First-principles data

La₂Ir₂Al intermetallic [Cmce, #64] by DFT-r2SCAN -> cell volume 446.6 Å³, number of formula units Z 4
C₁₁H₈N₂S [P2₁, #4] by r²SCAN+rVV10 -> cell volume V (Z = 2) 446.2 Å³, volume per atom 10.14 Å³
3R-MoSe₂ by DFT (LDA) -> volume of the unit cell (hexagonal axes) 173.5 Å³, number of formula units Z 3
VCoGe [P63/mmc] by DFT-PBEsol -> cell volume (Z = 2) 72.51 Å³
fcc Hf by DFT-PBEsol -> unit cell volume 85.92 Å³, number of atoms in the cell 4
hexagonal NiO₃Sr by DFT-PBEsol -> cell volume V 116.8 Å³, number of formula units Z 2
sodium niobium sulfide (NaNbS₂) [P-6m2, #187] by DFT-HSE06 -> cell volume V 70.99 Å³, number of formula units Z 1
magnesium cadmium telluride (MgCd₃Te₄) [Cm, #8] by DFT-PBEsol -> cell volume V 544.5 Å³, number of formula units Z 2
copper aluminum sulfide (CuAlS₂) [P6₃mc, #186] by DFT-r2SCAN -> unit-cell volume (Z = 2) 131.4 Å³
niobium tungsten molybdenum selenide (NbW₂MoSe₈) [P-6m2, #187] by GFN1-xTB (tight binding) -> volume of the conventional unit cell (Z = 1) 225.2 Å³
cristobalite-type NOP [I2₁2₁2₁, #24] by r²SCAN+rVV10 -> unit-cell volume 145.7 Å³, number of atoms in the cell 12
scheelite-type AsO₄Y [I4₁/a, #88] by PET-MAD-S 1.6 (machine-learned potential) -> unit cell volume 280.2 Å³, number of formula units Z 4